Crystal	Space group	Theory	Energy to give off solid S [eV per atom]	Mass that the first step gives off as S [%]
K2PdS2	Immm	r2SCAN	1.61	12.9